Simulation summary

Ba2AgInTe4 (I-42m); r2SCAN; unit cell volume (Z = 2) 540.3 Å³
LiGeSbTe (Pmn2_1); HSE06; unit cell volume (Z = 2) 235.2 Å³
LiGe2P3 (Imm2); r2SCAN; unit cell volume (Z = 2) 244.5 Å³; volume per atom 20.38 Å³
SnCoSi2 (P2_1/m); r2SCAN; unit cell volume 1338 Å³; number of formula units Z 20; volume per atom 16.72 Å³
PdBaSiGe2 (I4mm); PBEsol; unit cell volume 204.3 Å³; number of atoms in the cell 10
Sr2AsF (Pmmn); r2SCAN; unit cell volume (Z = 2) 214.1 Å³
AlGaZrSi (I4/mmm); r2SCAN; unit cell volume 265.0 Å³; number of atoms in the cell 16
face-centered cubic Y; optB88-vdW; unit cell volume (4 atoms) 125.6 Å³; volume per atom 31.40 Å³
Ho5Ni3Be (C2/m); r2SCAN; unit cell volume 751.0 Å³; number of atoms in the cell 36
L10 CuNi; PET-OMAD-S (machine-learned potential); unit cell volume (Z = 1) 21.52 Å³; volume per atom 10.76 Å³
AlBiO3 (Pcca); HSE06; unit cell volume (Z = 4) 267.4 Å³
Ag2SrKSb2 (P-3m1); r2SCAN; unit cell volume (6 atoms) 185.0 Å³
A15 Cr3Rh (Pm-3n); r2SCAN; unit cell volume 96.46 Å³; number of formula units Z 2
2H-MoTe2; LDA; unit cell volume (Z = 2) 144.8 Å³
FeRb2F4 (I4/mmm); r2SCAN+U; unit cell volume 243.5 Å³; number of atoms in the cell 14
CdBaOSe (P6_3mc); r2SCAN; unit cell volume 204.2 Å³; number of atoms in the cell 8